Computed values

DFT (r2SCAN) gives Zr on Hf's site next to a vacancy of Hf in HfO2 [Pca21] (remark: the host may rearrange around Zr_Hf–v_Hf(-1); Zr_Hf–v_Hf can rearrange into a lower defect) a (-1/-2) thermodynamic transition level above the valence band edge of 1.05 eV.
r2SCAN+U gives Cs2CuPdO4 [Amm2] a net magnetization of 0.12 μB per atom.
DFT (r2SCAN) predicts that rhombohedral InZn3Rh4 [R-3m] has a CIE L* of 77, a colour parameter a* of -3, a CIELAB yellow-blue coordinate b* of 0.00 and a CIE 1976 a,b chroma of 3.
r2SCAN+rVV10 gives orthorhombic AuBaSb2 [Cmcm] an electric field gradient Vzz at Ba of 2.08 ×10²¹ V/m², an EFG asymmetry parameter η at the Ba site of 0.19, a size of the Ba NMR quadrupolar coupling CQ of 11.9 MHz and a highest nuclear quadrupole resonance frequency of barium of 5.97 MHz.
DFT (PBEsol) gives monoclinic ZnSiPBi [Cc] an average of the 4 shortest interatomic distances from the Bi site of 2.687 Å.
DSH predicts that trigonal ZrLiCsF6 [P312] has a theoretical Eg of 13.06 eV.
r2SCAN+U predicts that triclinic NbFeF6 [P-1] has a saturation magnetic polarisation Js of 0.31 T.
r2SCAN+rVV10 shifted to the HSE06 gap gives triclinic C11H14O3 [P1] a direct absorption edge (α = 1 μm⁻¹) of 5.70 eV, a theoretical E_onset − Eg of 0.02 eV, a direct absorption edge (α = 10 μm⁻¹) of 5.72 eV, a 589 nm absorption coefficient due to k-conserving transitions of 0.00 per μm and a η_max of an ideal 0.5 μm thick solar cell (direct transitions only) of 0.0 %.